Computed values

Within r2SCAN, AlZnNiCo [P4mm] is found to have a minimum cobalt–aluminum bond distance d_min of 2.45 Å, a minimum nickel–aluminum bond distance d_min of 2.47 Å and a minimum cobalt–zinc bond distance d_min of 2.48 Å.
orthorhombic PdTi martensite was studied in LDA, where its E_f equals -0.59 eV atom⁻¹.